Computed values

At the r2SCAN meta-GGA level, Sr₂Pt₄Zn₃In (P-4m2) shows a size of the In NMR quadrupolar coupling CQ of 16.9 MHz and a highest zero-field quadrupole resonance frequency of the In nuclei of 2.81 MHz.
At the HSE06 hybrid DFT level, Ti₃ZnGa₃Ge₂ (P-62m) shows a density of states N(E) averaged over approximately EF ± 0.2 eV of 0.370 states/eV per atom.
At the r²SCAN+U level, Na₅MnO₄ (Pmn2₁) shows a phonon cutoff frequency of 612 1/cm, a frequency of the uppermost LO branch as q → 0 of 611 1/cm, a phonon band centre of 273 1/cm, a Debye temperature θD from the average phonon frequency of 524 K, a largest frequency gap in the phonon band structure of 33 1/cm and a zero-point energy of 50.8 meV atom⁻¹.
According to DFT (PBEsol), TaNb₂Ru₈Co (Cm) has an average volume per atom of 14.0 Å3/atom.
At the HSE06+SOC level, conduction electrons in CuAuAl₂O₄ (P-6m2) shows a S (900 K, doping 1e+18 cm⁻³) of -650 μV K⁻¹, a S (900 K, doping 1e+19 cm⁻³) of -452 μV K⁻¹, a S (900 K, doping 1e+20 cm⁻³) of -263 μV K⁻¹ and a S (900 K, doping 1e+21 cm⁻³) of -129 μV K⁻¹.
According to r2SCAN meta-GGA, Zr₂Nb₂Pt (I4/mmm) has a Zr 4d partial density of states at the Fermi level per eV per Zr atom of 0.81, a Nb 4d partial density of states at the Fermi level per eV per Nb atom of 0.97 and a Pt 5d partial density of states at the Fermi level per eV per Pt atom of 0.18.
According to LC-ωPBE, KLaTi₂O₆ (Imm2) has a softest optical mode frequency at q = 0 (negative if unstable) of -140.0 1/cm.
According to r²SCAN+rVV10 with HSE06 band edges, a film of tetragonal TiAl₃ (112) on monoclinic ZnSiO₃ (110) (remark: this method failed a lab check: a barrier's change between two metals on one substrate) has a barrier height ΦBn of 1.79 eV and a barrier height ΦBp of 3.76 eV.
At the r2SCAN meta-GGA level, YScCSe (P-6m2) shows a n(Y 4d) per atom summed over filled states of 1.9, a n(Sc 3d) per atom summed over filled states of 1.6, a n(C 2p) per atom summed over filled states of 3.5, an occupied C 2p band centre relative to EF of -1.51 eV, a n(Se 4p) per atom summed over filled states of 4.7 and an occupied Se 4p band centre relative to EF of -3.40 eV.
At the rVV10 level, CH₅NO₂ (Pc) shows a softest optical mode frequency at q = 0 (negative if unstable) of 58.66 1/cm.
At the r2SCAN meta-GGA level, Au₃SiP₇ (P2₁/m) shows an Au 5d partial density of states at the Fermi level per eV per Au atom of 0.014, a Si 3p partial density of states at the Fermi level per eV per Si atom of 0.005 and a P 3p partial density of states at the Fermi level per eV per P atom of 0.018.
According to HSE06 hybrid DFT, CeTi₂O₆ (C2/c) has a calculated Eg (direct) of 3.22 eV, a calculated energy gap including spin-orbit interaction of 3.08 eV and a calculated spin-orbit-corrected direct band-gap energy of 3.08 eV. Experiment gives CeTi2O6 (C2/m) a band gap of 2.7 eV.
According to HSE06 hybrid DFT, InAl₃Sb₂P₂ (P3m1) (+0.5% uniaxial strain along [1-100]) has an average volume per atom of 26.1 Å3/atom.
According to HSE06+SOC, conduction electrons in SrGe(PO₄)₂ (C2/m) has a S (900 K, doping 1e+18 cm⁻³) of -635 μV K⁻¹, a S (900 K, doping 1e+19 cm⁻³) of -438 μV K⁻¹, a S (900 K, doping 1e+20 cm⁻³) of -255 μV K⁻¹ and a S (900 K, doping 1e+21 cm⁻³) of -120 μV K⁻¹.
According to r2SCAN meta-GGA, NpTa₃O₁₀ (Fddd) has a minimum tantalum–oxygen bond distance d_min of 1.84 Å and a minimum neptunium–oxygen bond distance d_min of 1.85 Å.
According to r2SCAN meta-GGA, YbAl₃AmO₇ (Cmm2) has a DOS at the Fermi level of 0.87 per eV per atom.
At the r²SCAN+rVV10 level, the BaYCuSe₃ (130) surface (Cmcm) (top layer Cu, then Ba, from the bulk band edges) shows a surface electron affinity χ of 2.89 eV.
At the DFT (PBEsol) level, WC-type MoP (+2% biaxial strain in the (11-20) plane, other dimensions held) shows a softest optical mode frequency at q = 0 (negative if unstable) of 377.1 1/cm, an EPC constant λ of 0.287 and a conduction-electron mean free path at room temperature of 9.807 nm.
According to DFT (PBEsol), HfZrN₂ (P321) has an average volume per atom of 12.7 Å3/atom.
At the r²SCAN+rVV10 level, PtMoO5 (P21/c) shows a net magnetic moment μ of 0.00 μB per atom.
According to r²SCAN+rVV10, amorphous HfLaZrOxNy (Hf:La:Zr = 62:25:13, O:N = 69:31) (remark: a learned potential made the glass) has a vibrational specific heat (harmonic, T = 100 K) of 0.128 J/(g K), a vibrational specific heat (harmonic, T = 150 K) of 0.184 J/(g K), a vibrational specific heat (harmonic, T = 200 K) of 0.227 J/(g K), a vibrational specific heat (harmonic, T = 250 K) of 0.258 J/(g K), a vibrational specific heat (harmonic, T = 300 K) of 0.280 J/(g K) and a vibrational specific heat (harmonic, T = 400 K) of 0.309 J/(g K).
According to r2SCAN meta-GGA, CoAsS (P2₁3) (at 600 K) has a 50% quantile of the κL-weighted phonon frequency distribution for a 100 nm grain size of 117 1/cm and a 90% quantile of the κL-weighted phonon frequency distribution for a 100 nm grain size of 202 1/cm.
According to r2SCAN meta-GGA, Ni₃PdSi₈ (Pm-3m) has a crystallographic density Dx of 5.087 g/cc, an average nearest-neighbor distance of 2.361 Å, a lattice parameter a of 5.491 Å, a mean interatomic distance between nickel and its 8 nearest neighbouring atoms of 2.353 Å and a mean interatomic distance between palladium and its 8 nearest neighbouring atoms of 2.456 Å.
According to r²SCAN+rVV10, a film of cubic SrSe (100) on cubic Na₃OCl (100) has a work of separation (WoS) of 1.42 J/m², a smallest cross-interface atomic separation of 2.40 Å and an interface dipole of 0.396 eV.
At the r2SCAN meta-GGA level, Gd₄B₃C₄ (P2/m) shows a crystallographic density Dx of 7.43 g/cc.
According to r2SCAN meta-GGA, Mg₂PdPt₆ (P4₂/mnm) has a Pd 4d partial density of states at the Fermi level per eV per Pd atom of 0.63 and a Pt 5d partial density of states at the Fermi level per eV per Pt atom of 0.56.
At the r²SCANh level, Ag8ScAs7Se16 (P-1) shows a net magnetic moment μ of 0.00 μB per atom.
At the r2SCAN meta-GGA level, Zn₉GaAl₂ (P4/mmm) shows a C_abs/V of a small sphere in water (400–700 nm) of 6.5 μm²/μm³ and a C_abs/V of a small sphere in water (700–1350 nm) of 0.32 μm²/μm³.
According to DFT (PBEsol), TiTaC₂ (P4mm) has a resistivity ρ at 300 K of 16.0 μΩ·cm.
According to r2SCAN meta-GGA, LaCoNiAs₂ (P4/nmm) has a μ0M of 0.14 T and a spin polarization ratio at the Fermi level of -36 %.
According to r²SCAN+rVV10, SrY₂S₄ (Cmcm) has an energy above the convex hull of 15 meV atom⁻¹, a cohesion energy of 5.75 eV atom⁻¹ and a crystallographic density Dx of 3.81 g/cc. Experimentally, SrY2S4 (Th3P4 type, I-43d) has a density of 4.25 g/cm³ (X-ray density).
At the PBEsol0 level, AlIn3N4 (P-43m) (remark: doubtful: it includes the strain energy of another functional's geometry) shows an excess enthalpy over a mechanical mixture of F-43m AlN and F-43m InN of 34.41 meV atom⁻¹.